DFT results

CuLu3O6 [P-1] / HSE / volume of the conventional unit cell (10 atoms) 123.8 Å³
Ni3Co3FeMn [P4mm] / GGA-PBE / volume of the conventional unit cell (8 atoms) 90.07 Å³
BiNb2O6 [R3] / r²SCAN / volume of the conventional unit cell (hexagonal axes, Z = 3) 376.1 Å³
Sr4Te3 [R-3m] / GGA-PBEsol / cell volume (hexagonal axes, 21 atoms) 830.0 Å³
TiHfS4 [P2/m] / r²SCAN+D3(BJ) / volume of the conventional unit cell (6 atoms) 123.7 Å³
zinc metasilicate (ZnSiO3) [Cm] / PBE+D3(BJ) / cell volume 202.9 Å³ / number of formula units Z 4
Ti3CuAg2S8 [R-3m] / PET-MAD-S 1.6 (machine-learned potential) / unit-cell volume (hexagonal axes) 813.6 Å³ / number of formula units Z 3 / volume per atom 19.37 Å³
SnSi7C8 [R3m] / r²SCAN / unit cell volume (hexagonal axes) 528.3 Å³ / number of atoms in the cell 48 / volume per atom 11.01 Å³
ZrGeTeSe3 [Cmc21] / r²SCAN+rVV10 / unit cell volume (Z = 4) 612.2 Å³ / volume per atom 25.51 Å³
Sn2Ru2ZrHf [P-4m2] / PET-OMAD-S (machine-learned potential) / cell volume 123.4 Å³ / number of atoms in the cell 6
Ca3Hf2PbO9 [P-3m1] / SevenNet-l3i5 (machine-learned potential) / conventional cell volume 215.5 Å³ / number of atoms in the cell 15 / volume per atom 14.37 Å³
BaPt2Zn2 [I4/mmm] / MACE-MPA-0 (machine-learned potential) / volume of the conventional unit cell (10 atoms) 215.4 Å³
PbSi3C2Ge2 [Cmm2] / r²SCAN / unit cell volume 269.6 Å³ / number of formula units Z 2
cubic cadmium(II) selenide [F-43m] / GGA-PBEsol / volume of the conventional unit cell 225.9 Å³ / number of atoms in the cell 8
cubic antiperovskite Li3OI / r²SCAN / unit cell volume (5 atoms) 70.12 Å³ / volume per atom 14.02 Å³
CuAu-ordered AlGaN2 [P-4m2] / rSCAN / unit-cell volume 44.17 Å³ / number of formula units Z 1 / volume per atom 11.04 Å³